DFT results

K2ZnSiTe4 in I-42m by r2SCAN+rVV10 => electron DOS mass mde 0.34 m_e, NC (300 K) 4.9e+18 per cm³, splitting between the lowest and second-lowest conduction bands 2.25 eV, hole effective mass mp* 0.67 m_e, mh* (DOS) 2.2 m_e, effective valence band density of states (300 K) 8.1e+19 per cm³
NaMn(SeO4)2 in C2/m by r²SCAN => electron DOS mass mde 13 m_e, NC (300 K) 1.1e+21 per cm³, separation between the lowest conduction band and the next one of the same spin 1.13 eV, hole effective mass mp* 33 m_e, mh* (DOS) 17 m_e, effective valence band density of states (300 K) 1.8e+21 per cm³
Fr2AgMoCl6 in Fm-3m by r2SCAN+U+rVV10 => electron DOS mass mde 0.53 m_e, NC (300 K) 9.6e+18 per cm³, separation between the lowest conduction band and the next one of the same spin 0.32 eV, hole effective mass mp* 4.1 m_e, mh* (DOS) 5.8 m_e, effective valence band density of states (300 K) 3.5e+20 per cm³
C14H12CdN4OS2 in #15 by r2SCAN+rVV10 => electron DOS mass mde 2.3 m_e, NC (300 K) 8.6e+19 per cm³, splitting between the lowest and second-lowest conduction bands 0.00 eV, hole effective mass mp* 2.2 m_e, mh* (DOS) 3.2 m_e, effective valence band density of states (300 K) 1.4e+20 per cm³
Mg2NbPt3Sb3 in #9 by r²SCAN => electron DOS mass mde 0.54 m_e, NC (300 K) 1e+19 per cm³, splitting between the lowest and second-lowest conduction bands 0.42 eV, hole effective mass mp* 0.58 m_e, mh* (DOS) 0.72 m_e, effective valence band density of states (300 K) 1.5e+19 per cm³
BiAlO4 in Cmmm by r²SCAN => electron DOS mass mde 0.18 m_e, NC (300 K) 1.9e+18 per cm³, hole effective mass mp* 1.5 m_e, mh* (DOS) 1.5 m_e, effective valence band density of states (300 K) 4.5e+19 per cm³, energy separation ΔE to the next valence band 0.54 eV
pyrochlore Sm2Sn2O7 by r²SCAN => electron DOS mass mde 0.35 m_e, NC (300 K) 5.2e+18 per cm³, splitting between the lowest and second-lowest conduction bands 1.53 eV, hole effective mass mp* 1.9 m_e, mh* (DOS) 4.4 m_e, effective valence band density of states (300 K) 2.3e+20 per cm³
AlPSeS3 in #1 by r²SCAN => electron DOS mass mde 0.86 m_e, NC (300 K) 2e+19 per cm³, splitting between the lowest and second-lowest conduction bands 1.26 eV, hole effective mass mp* 1.4 m_e, mh* (DOS) 1.7 m_e, effective valence band density of states (300 K) 5.4e+19 per cm³
ZnGaPS in R3m by r²SCAN => electron DOS mass mde 0.77 m_e, NC (300 K) 1.7e+19 per cm³, splitting between the lowest and second-lowest conduction bands 0.29 eV, hole effective mass mp* 0.45 m_e, mh* (DOS) 1.1 m_e, effective valence band density of states (300 K) 2.9e+19 per cm³
Pb5I2F8 in R3m by r2SCAN+rVV10 => electron DOS mass mde 5.8 m_e, NC (300 K) 3.5e+20 per cm³, splitting between the lowest and second-lowest conduction bands 0.61 eV, hole effective mass mp* 1.8 m_e, mh* (DOS) 3.0 m_e, effective valence band density of states (300 K) 1.3e+20 per cm³
ZnAmCl4 in I41/a by r2SCAN+rVV10 => electron DOS mass mde 0.38 m_e, NC (300 K) 5.9e+18 per cm³, separation between the lowest conduction band and the next one of the same spin 1.19 eV, mh* (DOS) 35 m_e, effective valence band density of states (300 K) 5.2e+21 per cm³, ΔE to next VB (same spin) 0.00 eV
Na4CrIr3S8 in #166 by r²SCAN => electron DOS mass mde 1.4 m_e, NC (300 K) 4.4e+19 per cm³, separation between the lowest conduction band and the next one of the same spin 0.05 eV, hole effective mass mp* 1.6 m_e, mh* (DOS) 3.5 m_e, effective valence band density of states (300 K) 1.7e+20 per cm³